Simulation summary

Within r²SCAN, Au5PtSc6 (Immm) is found to have an optical absorption per unit volume of a small spherical particle in water between 400 and 700 nm of 28 μm²/μm³ and an optical absorption per unit volume of a small spherical particle in water between 700 and 1350 nm of 7.8 μm²/μm³.

Cl6K2LiPu (P2_1/c) was studied in r2SCAN+U, where its centroid of the occupied Cl 3p PDOS (E_VBM = 0) equals -2.69 eV.